With PET-OMat-S (machine-learned potential), we obtain for Ti₅VC₆ (C2/m) a cell volume V of 239.4 Å³, a number of formula units Z of 2 and a volume per atom of 9.974 Å³.
Calculations on Ba₂ZrSnO₆ (Fm-3m) with SevenNet-l3i5 (machine-learned potential) yield a cell volume V of 600.1 Å³ and a number of atoms in the cell of 40.